DFT results

crystal & symmetry & method & result \\
\hline
triclinic Ba$_3$Ti$_3$O$_8$ & P$\bar{1}$, triclinic & r2SCAN+U & calculated energy band gap 0.36 eV \\
Ba2CaMoO6 & Fm-3m & r2SCAN & ⟨V$_{Bader}$⟩(Ba) 23.1 Å³; ⟨V$_{Bader}$⟩(Ca) 10.7 Å³; ⟨V$_{Bader}$⟩(Mo) 8.2 Å³; ⟨V$_{Bader}$⟩(O) 13.8 Å³ \\
AuN2Te & P-1, triclinic & r2SCAN+rVV10 & K/G 2.35; compressional wave velocity 1.73 km/s; sound velocity v$_T$ (shear mode) 0.90 km/s; average speed of sound 1.01 km/s; θ$_{Debye}$ 102 K; minimum lattice thermal conductivity κ$_{min}$ 0.23 W m-1 K-1 \\
Ac2H2SeS & P-3m1 & r2SCAN & centroid of the occupied Se 4p PDOS (E$_{VBM}$ = 0) -1.03 eV; number of 3p electrons per sulfur atom in filled states 4.6; centroid of the occupied S 3p PDOS (E$_{VBM}$ = 0) -1.41 eV \\